Calculated properties

## aluminum vanadate (AlVO4) (space group C2/m, no. 12), molybdenum replacing vanadium (Mo_V)
r2SCAN with HSE06 band edges results
remark: further charges may be stable
zero phonon line (hole capture at charge 0): 3.05 eV
relaxation energy (hole capture at charge 0): 0.72 eV
mean phonon energy (hole capture at charge 0): 88 meV
lower bound on the Huang Rhys factor (hole capture at charge 0): 8.1
emission peak if radiative (hole capture at charge 0): 2.34 eV

## Na2NpS4Tl (space group P2/m, no. 10)
DFT-r2SCAN results
energy above hull: 96 meV/atom
cohesive energy: 3.85 eV/atom
density: 5.24 g/cm³
formation energy with spin-orbit coupling: -1.285 eV/atom

## In4K3Na3O12Sc2 (space group C2/m, no. 12)
DFT-r2SCAN results
formation energy: -2.24 eV per atom

## O2Sc2Te (space group P-3m1, no. 164)
AM05 results
volume: 15.6 Å³ per atom

## Cu4Ge2Si2Y3 (space group Immm, no. 71)
DFT-r2SCAN results
bulk modulus: 109 GPa

## F6GaInNi (space group P312, no. 149)
PBEsol+SOC results
net magnetic moment: 0.22 μB per atom

## Ba4SnTe5 (space group I4)
r2SCAN+rVV10 results
energy above hull: 34 meV/atom
cohesive energy: 4.20 eV/atom
density: 5.23 g/cm³
formation energy with spin-orbit coupling: -1.706 eV/atom

## zinc-blende cadmium oxide
r2SCAN0 results
calculated band gap: 1.88 eV
expt.: CdO (Fm-3m): optical gap = 2.5 eV

## Mo2Se3Te (space group Pm, no. 6)
r2SCAN+rVV10 results
states at Fermi level with spin-orbit coupling: 0.12 per eV per atom

## AgCoF6Zn (space group Cc, no. 9)
DFT-HSE06 results
calculated least direct gap: 1.86 eV

## LiMg2Ga (space group Fm-3m), electrons
HSE06 with spin–orbit coupling results
Seebeck coefficient at 900 K (doping 1e+18 per cm³): -6 μV/K
Seebeck coefficient at 900 K (doping 1e+19 per cm³): -6 μV/K
Seebeck coefficient at 900 K (doping 1e+20 per cm³): -8 μV/K
Seebeck coefficient at 900 K (doping 1e+21 per cm³): -18 μV/K

## monoclinic hafnium oxide, complex of carbon replacing oxygen and zirconium replacing hafnium (C_O–Zr_Hf)
DFT-r2SCAN results
remark: C_O–Zr_Hf(+6) has rearranged away from the named sites; C_O–Zr_Hf(+6) may not be converged
transition level above valence band (+6/+4): 1.24 eV

## Ba5Ga6 (space group Cmmm, no. 65)
DFT-r2SCAN results
plasma frequency: 0.82 eV
rms Fermi velocity: 1.57 ×10⁵ m/s
resistivity times mean free path: 126 ×10⁻¹⁶ Ω m²
lowest plasma frequency: 0.41 eV
highest plasma frequency: 0.98 eV
resistivity times mean free path along best axis: 93.2 ×10⁻¹⁶ Ω m²

## FeMo3V3 (space group P2_1/m, no. 11)
DFT-r2SCAN results
states at the Fermi level: 0.82 per eV per atom

## fcc Ni(100)/tetragonal Sr3Ti2O7(001) stack
r2SCAN+rVV10 results
remark: this method failed a lab check: work of separation
work of separation: 1.23 J/m²

## AuH2Li (space group R-3m, no. 166), -1% [11-20] uniaxial strain
vdW-DF2 results
lowest optical phonon at the zone centre (negative if imaginary): 148.0 cm⁻¹